Computed values

| Formula | Symmetry | Method | Cell volume (Z = 1) [Å³] |
|---|---|---|---|
| MgGeN2 | P-6m2 | PET-OMat-S (machine-learned potential) | 45.55 |